[r2SCAN meta-GGA] TlP3O9 (Cc): convex hull distance ΔE_hull = 0.0 meV atom⁻¹, cohesive energy = 4.93 eV per atom, D_calc = 4.14 g/cm³, heat of formation with spin-orbit effects included = -2.009 eV per atom
[r²SCAN+U] RbAcMo2O7 (P4/mmm): convex hull distance ΔE_hull = 8 meV atom⁻¹, D_calc = 6.14 g/cm³, heat of formation with spin-orbit effects included = -2.541 eV per atom
[r²SCAN+rVV10] Sr₂GeSe₂S₂ (Ama2): convex hull distance ΔE_hull = 0.0 meV atom⁻¹, cohesive energy = 4.39 eV per atom, D_calc = 4.18 g/cm³
[r²SCAN+rVV10] Am(H₂SO₄)₂(HSO₄)₂ (P-1): convex hull distance ΔE_hull = 73 meV atom⁻¹, cohesive energy = 4.21 eV per atom, D_calc = 3.35 g/cm³, heat of formation with spin-orbit effects included = -1.435 eV per atom
[r2SCAN meta-GGA] CuP₂TeO₈ (P2₁/m): convex hull distance ΔE_hull = 22 meV atom⁻¹, cohesive energy = 4.73 eV per atom, D_calc = 4.17 g/cm³, heat of formation with spin-orbit effects included = -1.752 eV per atom
[r²SCAN+rVV10] KSrRhCl6 (P-31c): convex hull distance ΔE_hull = 69 meV atom⁻¹, cohesive energy = 3.69 eV per atom, D_calc = 2.88 g/cm³
[r²SCAN+U+rVV10] Mn2IBrCl2 (R3m): convex hull distance ΔE_hull = 35 meV atom⁻¹, D_calc = 4.04 g/cm³, heat of formation with spin-orbit effects included = -1.303 eV per atom
[r²SCAN+rVV10] Pb₂ScInBr₈ (P2/m): convex hull distance ΔE_hull = 73 meV atom⁻¹, cohesive energy = 3.31 eV per atom, D_calc = 4.89 g/cm³, heat of formation with spin-orbit effects included = -1.185 eV per atom
[r2SCAN meta-GGA] Na₃Sc₂SbSe₆ (C2/m): convex hull distance ΔE_hull = 12 meV atom⁻¹, cohesive energy = 3.89 eV per atom, D_calc = 4.36 g/cm³, heat of formation with spin-orbit effects included = -1.465 eV per atom
[r²SCAN+rVV10] C₄H₁₀BrNO (P2₁/c): convex hull distance ΔE_hull = 153 meV atom⁻¹, cohesive energy = 4.05 eV per atom, D_calc = 1.83 g/cm³
[r²SCAN+rVV10] CsTe4 (P21/c): convex hull distance ΔE_hull = 0.0 meV atom⁻¹, cohesive energy = 2.64 eV per atom, D_calc = 5.27 g/cm³, heat of formation with spin-orbit effects included = -0.477 eV per atom
[r²SCAN+rVV10] FrMgP (P4/nmm): convex hull distance ΔE_hull = 0.0 meV atom⁻¹, D_calc = 5.14 g/cm³, heat of formation with spin-orbit effects included = -0.775 eV per atom
[r²SCAN+rVV10] La₄PtN₂Te₂ (C2/m): convex hull distance ΔE_hull = 65 meV atom⁻¹, cohesive energy = 5.86 eV per atom, D_calc = 7.20 g/cm³, heat of formation with spin-orbit effects included = -1.654 eV per atom
[r²SCAN+rVV10] RbTl₂UBr₈ (P2/m): convex hull distance ΔE_hull = 67 meV atom⁻¹, cohesive energy = 3.28 eV per atom, D_calc = 5.08 g/cm³, heat of formation with spin-orbit effects included = -1.316 eV per atom
[r²SCAN+U+rVV10] K₆FeCl₈ (Immm): convex hull distance ΔE_hull = 27 meV atom⁻¹, D_calc = 2.06 g/cm³
[r2SCAN meta-GGA] Al5O6(BO3) (Cmc21): convex hull distance ΔE_hull = 0.0 meV atom⁻¹, cohesive energy = 6.51 eV per atom, D_calc = 2.94 g/cm³; vs experimental value: density 2.92 g/cm³ (ceramic, 99% dense)
[r²SCAN+rVV10] PtSnSe4 (P2/m): convex hull distance ΔE_hull = 13 meV atom⁻¹, cohesive energy = 3.86 eV per atom, D_calc = 7.34 g/cm³, heat of formation with spin-orbit effects included = -0.453 eV per atom
[r2SCAN meta-GGA] Ca₃Co(CN)₃ (P6₃/m): convex hull distance ΔE_hull = 0.0 meV atom⁻¹, cohesive energy = 5.54 eV per atom, D_calc = 2.81 g/cm³
[r²SCAN+rVV10] NaLiPaSe₃ (P2₁/m): convex hull distance ΔE_hull = 33 meV atom⁻¹, cohesive energy = 4.48 eV per atom, D_calc = 5.57 g/cm³, heat of formation with spin-orbit effects included = -1.524 eV per atom
[r²SCAN+rVV10] C₈H₁₂CuN₄O₆V₂ (P2₁/c): convex hull distance ΔE_hull = 177 meV atom⁻¹, cohesive energy = 4.89 eV per atom, D_calc = 2.19 g/cm³
[r²SCAN+rVV10] C₁₄H₁₄Br₂N₄Pb (P2/c): convex hull distance ΔE_hull = 220 meV atom⁻¹, cohesive energy = 4.81 eV per atom, D_calc = 2.20 g/cm³, heat of formation with spin-orbit effects included = -0.061 eV per atom
[r²SCAN+U+rVV10] C₂₀H₂₈MnNa₂O₂₆ (C2/m): convex hull distance ΔE_hull = 91 meV atom⁻¹, D_calc = 1.82 g/cm³
[r²SCAN+U] LiVO₂ (C2/m): convex hull distance ΔE_hull = 0.0 meV atom⁻¹, D_calc = 4.17 g/cm³; vs experimental value: LiVO2 (R-3m): density 4.4 g/cm³
[r²SCAN+U] CoGaAlO4 (P4122): convex hull distance ΔE_hull = 65 meV atom⁻¹, D_calc = 5.28 g/cm³
[r²SCAN+rVV10] Cs₂Pd₃Te₄ (Fmmm): convex hull distance ΔE_hull = 0.0 meV atom⁻¹, cohesive energy = 3.52 eV per atom, D_calc = 6.18 g/cm³, heat of formation with spin-orbit effects included = -0.745 eV per atom
[r2SCAN meta-GGA] K₃NpO₄(O₂)₂ (P2₁/c): convex hull distance ΔE_hull = 55 meV atom⁻¹, cohesive energy = 4.24 eV per atom, D_calc = 3.83 g/cm³, heat of formation with spin-orbit effects included = -1.797 eV per atom
[r2SCAN meta-GGA] CaGa2S4 (Fddd): convex hull distance ΔE_hull = 0.0 meV atom⁻¹, cohesive energy = 4.12 eV per atom, D_calc = 3.31 g/cm³
[r²SCAN+rVV10] Tl₂InGaTe₄ (I-42m): convex hull distance ΔE_hull = 3 meV atom⁻¹, cohesive energy = 3.01 eV per atom, D_calc = 7.21 g/cm³, heat of formation with spin-orbit effects included = -0.418 eV per atom
[r²SCAN+U] CaCuF4 (I41/a): convex hull distance ΔE_hull = 72 meV atom⁻¹, D_calc = 3.89 g/cm³
[r²SCAN+rVV10] C₂₂H₂₆CdCl₂N₆O₁₂ (P-1): convex hull distance ΔE_hull = 456 meV atom⁻¹, cohesive energy = 4.53 eV per atom, D_calc = 1.91 g/cm³
[r²SCAN+U] BiCuCr2O8 (I-4m2): convex hull distance ΔE_hull = 96 meV atom⁻¹, D_calc = 5.38 g/cm³, heat of formation with spin-orbit effects included = -1.386 eV per atom
[r²SCAN+rVV10] K₄GeSe₄ (P-43n): convex hull distance ΔE_hull = 0.0 meV atom⁻¹, cohesive energy = 3.25 eV per atom, D_calc = 3.15 g/cm³; vs experimental value: K4GeSe4 (cubic): density 3.155 g/cm³ (203 K, X-ray density)